Simulation summary

compound & space group & method & ∂Pa/∂T at constant strain at 300 K [MPa/K] & b-axis thermal pressure coefficient at 300 K [MPa/K] & compressive thermal stress along c per unit temperature rise in a fixed cell at 300 K [MPa/K] \\
\hline
Cr5B3 & I4/mcm & DFT (r2SCAN) & 5.0 & 5.0 & 6.2 \\
rhombohedral graphite (carbon) & R-3m & r2SCAN+rVV10 & -1.7 & -1.7 & 0.98 \\